{"formula": "NaMoCl6", "sg": "R-3", "case": "+3% uniaxial strain along [0001], other dimensions held", "xc": "DFT (LDA)", "calculated band gap E_g [eV]": 0.00}
{"formula": "MgO", "sg": "Fm-3m", "case": "start: r²SCAN", "experimental value": "band gap = 7.8 eV (magnesia)", "xc": "GW (G0W0 from r²SCAN)", "calculated band gap E_g [eV]": 8.27}